Calculations on TiNb2N (space group P4/nmm) with r2SCAN yield a lowest optical phonon at the zone centre (negative if imaginary) of 84.87 cm⁻¹.